Within r²SCAN, Ta3RhPt2 [P4/mmm] (remark: doubtful) is found to have a Drude plasma energy ħω_p along the c axis of 5.159 eV.